r2SCAN+rVV10 predicts that Tl2ThBr6 (P21/c) has an electron effective mass m* of 8.20 m0.

r2SCAN predicts that MgCdP2O7 (C2) has an electron effective mass m* of 0.52 m0.

r2SCAN gives LiAcO(TeO3) (P21/m) an electron effective mass m* of 4.00 m0.

r2SCAN+U predicts that Li3In3CrCl8 (C2/m) has an electron effective mass m* of 0.44 m0.

r2SCAN predicts that Li2Cu2NpSe4 (C2/m) has an electron effective mass m* of 6.60 m0.

r2SCAN gives Cs2S2O6 (P63mc) an electron effective mass m* of 0.89 m0.

r2SCAN gives K3CaHAs2O8 (C2/m) an electron effective mass m* of 0.50 m0.

r2SCAN+rVV10 gives RbInBiH (R3m) an electron effective mass m* of 0.04 m0.

r2SCAN+rVV10 gives Rb2AgNbSe4 (Fddd) an electron effective mass m* of 2.80 m0.

r2SCAN predicts that Na2Ca(CO3)2 (R-3) has an electron effective mass m* of 1.30 m0.

r2SCAN gives α-HC(NH2)2SnI3 (Amm2) an electron effective mass m* of 0.26 m0.

LDA gives Sn3Br4I2 (P-3m1) ((0001) biaxial strain, ε = +2%) (remark: doubtful: the result may have an error that comes from the set-up or the analysis) an electron effective mass m* of 0.58 m0.

r2SCAN gives InAlP2 (P-4m2) an electron effective mass m* of 0.43 m0.

HSE06 gives Cs2AuCuTeSe (C2/m) (2 + 2 superlattice) an electron effective mass m* of 0.40 m0.

r2SCAN+U gives FeV2O4 (C2/c) an electron effective mass m* of 13.00 m0.

r2SCAN+rVV10 gives PF5 (I4/m) an electron effective mass m* of 0.90 m0.

r2SCAN+rVV10 gives Rb2SrCeS4 (P2/m) an electron effective mass m* of 30.00 m0.

r2SCAN+rVV10 gives Na3La2CeTe6 (C2/m) an electron effective mass m* of 15.00 m0.

r2SCAN+rVV10 gives WMo2Se4S2 (P3m1) an electron effective mass m* of 0.43 m0.

r2SCAN predicts that CaLa2SiO6 (R-3) has an electron effective mass m* of 2.86 m0.

r2SCAN gives YCuZnAs2 (P3m1) an electron effective mass m* of 0.41 m0.

r2SCAN gives Sr7Zr(BO3)6 (R-3) an electron effective mass m* of 2.30 m0.

r2SCAN, without spin-orbit coupling, over all directions predicts that ScSnS3 (C2/m) has an electron effective mass m* of 0.60 m0.

r2SCAN+rVV10 predicts that SnCO3 (Pnma) has an electron effective mass m* of 1.60 m0.

HSE06 predicts that V2Se3 (P21/m) has an electron effective mass m* of 1.40 m0.

r2SCAN predicts that SrAg2HfF8 (Pmmm) has an electron effective mass m* of 0.59 m0.

r2SCAN gives CsAs4F13 (I-4) an electron effective mass m* of 2.60 m0.

r2SCAN gives Rb2IrAgH6 (P-3m1) an electron effective mass m* of 0.85 m0.

PBEsol predicts that Rb2Li2ThO4 (C2/m) has an electron effective mass m* of 0.50 m0.

r2SCAN gives SrZnMnSe3 (Cmcm) an electron effective mass m* of 0.76 m0.

r2SCAN+U gives MnTi(SO4)3 (R3c) an electron effective mass m* of 6.20 m0.

r2SCAN gives AgMgRhCl6 (P-31c) an electron effective mass m* of 2.60 m0.